First-principles data

| Formula | Symmetry | System | Functional | Remark | Result |
|---|---|---|---|---|---|
| amorphous Si4O5N2 | - | interstitial Ni, mean over sites | HSE06 | this method failed its lab check in oxides; a learned potential made the glass; HSE06 spreads holes too much in silica | trap level Et − Ev (+/2+) 0.64 eV; trap depth Ec − Et (+/2+) 4.81 eV; trap level Et − Ev (0/+) 3.16 eV; trap depth Ec − Et (0/+) 2.29 eV |
| rhombohedral ordered Sr0.5Ca0.5F2 | R-3m | S dopant on a F site (S_F), Wyckoff position 6c at (0, 0, 0.13) | r2SCAN with HSE06 band edges | further charges may be stable | luminescence band width at room temperature for capture of a hole by the defect with charge -1 0.66 eV |
| orthorhombic BaRhIn2 | Cmcm | - | r²SCAN | - | superconducting pairing gap 0.017 meV; London penetration depth λL 60 nm; coherence length ξ 5300 nm; electronic specific heat coefficient γ including electron-phonon enhancement 5.7 mJ/(K² mol of formula units); density of states at the Fermi level for both spins 0.44 per eV per atom; intraband plasma frequency Ωp 3.9 eV |
| CaO2 | Immm | - | r²SCAN | - | electron DOS mass mde 1.7 m_e; conduction-band effective DOS at room temperature 5.8e+19 cm^-3; spacing of the two lowest CBs 3.83 eV; effective mass of a hole (m*h) 1.3 m_e; effective hole mass for density of states calculations 2.4 m_e; valence-band effective DOS at room temperature 9.2e+19 cm^-3 |
| tetragonal Sr10MnRu4O20 | I4/mmm | - | r2SCAN+U | - | calculated band gap 0.00 eV |
| rhombohedral Ag6MgF12 | R-3 | neutral Ag vacancy (V_Ag), in the silver-rich limit | r2SCAN+rVV10 | - | formation energy E_f 1.72 eV |
| Rb3Sr(BO3)2 | P-3m1 | - | r²SCAN | - | unscreened free-carrier plasma energy ħω_p 0.84 eV; smallest principal value of unscreened ħω_p 0.17 eV; lowest volume plasmon energy Ep 0.55 eV; onset of interband transitions 0.91 eV; above-plasmon transparency window width 0.36 eV; solar-weighted absorptance of an optically thick sample 93 % |
| tetragonal LaFeSi3 | I4mm | neutral La vacancy (V_La), 25-atom cell, chemical potentials of the pure elements | r²SCAN | - | formation energy E_f 4.64 eV |
| AlP/Al0.3125Ga0.6875As on GaAs(001) | - | - | HSE06+SOC | - | conduction band discontinuity ΔEc (positive if higher in Al0.3125Ga0.6875As) 0.585 eV; valence band discontinuity ΔEv (positive if higher in AlP) -0.753 eV; calculated Eg(AlP) 1.89 eV; calculated Eg(Al0.3125Ga0.6875As) 1.72 eV |
| CsMn4Cl9 | I41/a | - | r2SCAN+U+rVV10 | - | bulk/shear modulus ratio 1.90; longitudinal wave speed cL 3.50 km/s; transverse sound velocity 1.95 km/s; average speed of sound 2.17 km/s; Debye temperature 221 K; minimum lattice contribution to the thermal conductivity 0.48 W/m·K |
| V3GaC | Cmcm | - | r²SCAN | - | intraband plasma frequency Ωp 2.7 eV; rms electron speed at EF 0.25 ×10⁶ m/s; density of states at the Fermi level for both spins 0.53 per eV per atom; electron–phonon mass-enhancement parameter λ 0.51; electron-phonon coupling parameter for transport 0.52; median phonon energy weighted by α_tr²F(ω)/ω 25 meV |
| NaCmF4 | P3 | - | r²SCAN | - | formation energy relative to the convex hull 0.0 meV per atom; crystal binding energy relative to isolated atoms 5.25 eV atom⁻¹; D_calc 7.30 g/cc; total magnetization 2.33 μB per formula unit; SOC-corrected formation energy -3.838 eV atom⁻¹ |